First-principles data

formula & symmetry & method & γ$_{RPA}$ [J/m^2] \\
\hline
rutile titania & P4$_{2}$/mnm & RPA on RPBE's orbitals, for r2SCAN's lowest face & 0.85 \\
WRePt$_{2}$ & Pmm2 & RPA on RPBE's orbitals, for r2SCAN's lowest face & 2.92 \\